Simulation summary

When ZnRhZrSc [P4mm, No. 99] is calculated with r2SCAN, the DOS at the Fermi level is 0.64 per eV per atom.